Simulation summary

RbCdClF₂ [#99]; r2SCAN + SOC; hole-band spin splitting: 0.00 meV; conduction-electron spin splitting: 0.00 meV
strontium dithionate [#146]; r2SCAN; n (E ⊥ c): 1.479; refractive index nc (E ∥ c): 1.464
Y₄NiAl₁₂ [#229]; r2SCAN; minimum Ni–Al interatomic distance: 2.42 angstrom; distance between nearest aluminum atoms: 2.84 angstrom; minimum Y–Al interatomic distance: 3.03 angstrom
BaPt2O5 [P-1]; r2SCAN; density: 8.17 g/cc; E_compound − E_competing phases: 19 meV per atom; E_coh: 4.75 eV atom⁻¹